BSe (R-3m) by r2SCAN+rVV10 => mean on-site force constant Φii of B 272 N/m, mean on-site force constant Φii of Se 222 N/m
Sr2InTaO6 (P21/c) by DFT (r2SCAN) => mean on-site force constant Φii of Sr 107 N/m, mean on-site force constant Φii of In 285 N/m, mean on-site force constant Φii of Ta 498 N/m, mean on-site force constant Φii of O 187 N/m